DFT results

Crystal & Space group & System & Theory & Remark & Result \\
\hline
triclinic KLi$_2$TiCl$_6$ & P-1, #2 & - & r2SCAN+U+rVV10 & - & field gradient Vzz (K) -1.56 ×10²¹ V/m²; field gradient's asymmetry (K) 0.06; quadrupole coupling size (K) 2.28 MHz; highest NQR line (K) 1.14 MHz; field gradient Vzz (Li) 0.011 ×10²¹ V/m²; field gradient's asymmetry (Li) 0.09 \\
C5H15Cl2NPW & P-1 & - & r2SCAN+rVV10 & - & bulk over shear modulus 2.19; longitudinal sound speed 2.83 km/s; transverse sound speed 1.51 km/s; mean sound speed 1.68 km/s; Debye temperature 228 K; minimum lattice thermal conductivity 0.67 W/(m K) \\
orthorhombic PdF$_4$ (palladium(IV) fluoride) & Fdd2, #43 & +2.4% biaxial strain in the (001) plane & HISS & - & computed smallest direct gap 3.937 eV \\
monoclinic K$_2$Tl$_3$AgBr$_6$ & C2/m, #12 & - & r2SCAN+rVV10 & - & electrons per atom (filled shells, K 3p) 6.0; band centre from the valence band top (filled shells, K 3p) -12.67 eV; electrons per atom (filled shells, Tl 6s) 1.9; band centre from the valence band top (filled shells, Tl 6s) -3.89 eV; electrons per atom (filled shells, Tl 6p) 0.8; electrons per atom (filled shells, Ag 4d) 9.9 \\
rhombohedral ordered Si$_{0.5}$Ge$_{0.125}$Sn$_{0.375}$ & R3m, #160 & - & GFN1-xTB (tight binding) & without LO-TO splitting & highest zone-center phonon 380 cm⁻¹ \\
monoclinic KEu$_4$S$_5$ & C2/m, #12 & - & r2SCAN+rVV10 & - & magnetic moment 2.70 μB per atom \\
tetragonal Gd$_2$YAl$_3$Si$_2$O$_{10}$N$_2$ & I4$_1$/a, #88 & - & r2SCAN meta-GGA & - & volume 10.9 Å³ per atom \\
cubic HfFeIrIn & F-43m, #216 & -2.4% biaxial strain in the (110) plane & DFT (PBEsol) & without LO-TO splitting & highest zone-center phonon 241 cm⁻¹ \\
tetragonal Zr$_2$MnIr$_4$Si$_3$ & P-4m2, #115 & - & r2SCAN meta-GGA & - & bulk modulus 215 GPa \\
cubic As$_3$BN$_4$ & P-43m, #215 & - & SevenNet-0 (machine-learned potential) & - & volume 10.1 Å³ per atom \\
K2EuP4O12 & I-4 & - & r2SCAN meta-GGA & - & energy above hull 3 meV/atom; cohesive energy 5.29 eV/atom; density 3.24 g/cm³ \\
tetragonal CrFe$_2$Ni & I-4m2, #119 & - & r2SCAN meta-GGA & - & interband ε2 (3 eV) 24; interband ε2 (5 eV) 7.3 \\
triclinic RbCo$_2$PdBr$_8$ & P-1, #2 & - & r2SCAN+U+rVV10 & - & other spins edge below the valence band top 0.37 eV; other spins edge above the conduction band bottom 0.23 eV \\
monoclinic Y$_2$In$_3$NpTe$_6$ & C2/m, #12 & - & r2SCAN+rVV10 & - & electron density of states mass 2.1 m_e; effective density of conduction states at 300 K 7.6e+19 per cm³; distance to the next conduction band of its spin 0.03 eV; hole mass 0.23 m_e; hole density of states mass 0.23 m_e; effective density of valence states at 300 K 2.8e+18 per cm³ \\
monoclinic ZrPt$_5$Al (711) surface & C2/m, #12 & - & r2SCAN meta-GGA & - & work function 5.01 eV \\
LaY3Sc4O12 & Pm & at 300 K & r2SCAN meta-GGA & - & frequency below which heat is carried (50%) 63 cm-1; frequency below which heat is carried (90%) 277 cm-1 \\
monoclinic Pt$_2$Cu$_3$Au$_2$ & C2/m, #12 & - & r2SCAN meta-GGA & - & unscreened plasma energy of free electrons 6.01 eV; least unscreened plasma energy over polarisations 5.52 eV; plasmonic quality −ε1/ε2 at 633 nm 0.58; sunlight absorbed by an opaque piece 32 %; daylight through a 10 nm film 26 %; width of hyperbolic range 0.00 eV \\
cubic Pb$_2$HfTiO$_6$ & Fm-3m, #225 & - & MACE-MPA-0+D3(BJ) (machine-learned potential) & without LO-TO splitting & highest zone-center phonon 810 cm⁻¹ \\
monoclinic Ba$_2$Np$_3$Se$_8$ & C2/m, #12 & - & r2SCAN+rVV10 & - & energy above hull 78 meV/atom; cohesive energy 4.95 eV/atom; density 6.03 g/cm³; formation energy with spin-orbit coupling -1.803 eV/atom \\
monoclinic K$_2$Cu$_2$GeS$_4$ & P2/c, #13 & - & r2SCAN meta-GGA & - & quadrupole coupling size (Ge) 5.26 MHz; highest NQR line (Ge) 0.810 MHz \\
trigonal In$_2$GaAlN$_4$ & P3m1, #156 & - & PBEsol+D3(BJ) & doubtful: it includes the strain energy of another functional's geometry & formation energy -0.47 eV per atom \\
tetragonal Ca$_2$NiSn$_8$ & P4/mmm, #123 & - & r2SCAN meta-GGA & - & mean Bader charge (Ca) 1.33 e; mean Bader charge (Ni) -0.35 e; mean Bader charge (Sn) -0.29 e \\
orthorhombic Sr$_2$ZnBiAs & Cmc2$_1$, #36 & - & r2SCAN+rVV10 & - & electron effective mass 0.62 electron masses \\
monoclinic BaYAgS$_3$ & P2$_1$/m, #11 & - & r2SCAN+rVV10 & - & energy above hull 15 meV/atom; cohesive energy 5.07 eV/atom; density 4.78 g/cm³ \\
cubic SrWF$_6$ & Fm-3m, #225 & started as Fm-3m & r2SCAN meta-GGA & - & volume 21.0 Å³ per atom \\
orthorhombic Rb$_2$SiAs$_2$ & Ibam, #72 & - & r2SCAN+rVV10 & - & nearest neighbours (Si–As) 2.38 Å; nearest neighbours (Rb–As) 3.50 Å \\
orthorhombic Ag$_2$BiSbS$_4$ & Imma, #74 & missing Bi atom, in the growth that favours it most & r2SCAN with HSE06 band edges & By its imaginary polar vibration the perfect crystal would distort at 0 K, and these numbers are for the undistorted form & formation energy with Fermi level at valence band top (charge +1) 0.97 eV; formation energy with Fermi level at valence band top (charge 0) 0.41 eV; formation energy with Fermi level at valence band top (charge -1) 0.41 eV; formation energy with Fermi level at valence band top (charge -2) 0.42 eV; formation energy with Fermi level at valence band top (charge -3) 0.42 eV \\
molybdenite (molybdenum(IV) sulfide) & P6$_3$/mmc, #194 & Se on the S site complexed with C on the S site & HSE06 hybrid DFT & - & binding energy (positive if they attract) (C_S(0) + Se_S(0) → C_S–Se_S(0)) 0.12 eV \\
triclinic NaGdCl$_4$ & P-1, #2 & at 300 K & r2SCAN+rVV10 & - & lattice thermal conductivity (a) 0.79 W/(m K); lattice thermal conductivity (b) 0.90 W/(m K); lattice thermal conductivity (c) 0.72 W/(m K) \\
stannite copper manganese tin selenide & I-42m, #121 & at 300 K & r2SCAN meta-GGA & - & frequency below which heat is carried (50%) 26 cm-1; frequency below which heat is carried (90%) 70 cm-1 \\
orthorhombic BaAgAuSe$_2$ & Cmme, #67 & conduction electrons & HSE06 + spin-orbit coupling & - & Seebeck coefficient at 300 K (doping 1e+18 per cm³) -491 μV/K; Seebeck coefficient at 300 K (doping 1e+19 per cm³) -296 μV/K; Seebeck coefficient at 300 K (doping 1e+20 per cm³) -122 μV/K; Seebeck coefficient at 300 K (doping 1e+21 per cm³) -46 μV/K \\
tetragonal La$_5$Ru$_2$Bi & I4/mcm, #140 & - & r2SCAN meta-GGA & - & density 7.58 g/cm³; energy above competing phases 46 meV/atom; cohesive energy 4.86 eV/atom; states at Fermi level 0.79 per eV per atom \\